r²SCAN predicts that Mg₃Pd₄Zn (I4/mmm) has an a-axis resistivity at 300 K of 5.0 μΩ-cm and a resistivity ρ_c at T = 300 K of 2.8 μΩ-cm. r²SCAN predicts that calcium scandium oxide (CaSc₂O₄) (Pnma) has a specific heat (300 K) of 0.720 J/(g K). r²SCAN predicts that the (111) surface of C15 LuRh2 (Fd-3m) (ending in half a plane of Rh over Lu) has a γ_surf of 2.1 J/m2. r²SCAN+rVV10 predicts that PbCPH₆Br₃ (Pm) has an electron effective mass along [010] of 0.13 m0, an electron effective mass at 13° from [101̄] of 0.83 m0 and an electron effective mass at 12° from [101] of 0.90 m0. GGA-PBEsol gives CaNi2Pd2Ga6 (Amm2) a ΔE_f of -0.5 eV/atom. SG4 predicts that MgRuGa (Pmmm) (+0.8% biaxial strain in the (100) plane) (remark: without LO-TO splitting) has a top zone-centre optical mode of 317 1/cm. r²SCAN + SOC gives GeSb₂Se₄ (R3̄m) (remark: The undoped crystal's own electrons and holes change the coefficient by 10 μV/K or more up to 10¹⁹ per cm³ at 600 K and up to 10¹⁹ at 900 K, and the second set's often at heavier doping and lower temperature too. Those values hang on the gap, and on giving electrons and holes the same relaxation time. r2SCAN usually makes a gap too narrow. HSE06 gives these bands a gap of 0.30 eV) an electrical conductivity per relaxation time σ/τ of the undoped material at 300 K of 0.013 ×10¹⁸ per Ω m s, an electrical conductivity per relaxation time σ/τ of the undoped material at 600 K of 0.28 ×10¹⁸ per Ω m s and an electrical conductivity per relaxation time σ/τ of the undoped material at 900 K of 1.2 ×10¹⁸ per Ω m s. r²SCAN predicts that the (0 1 0) facet of AsGaGe₈ (Imm2) (remark: may be polar) has a γ_surf of 0.9 J/m2.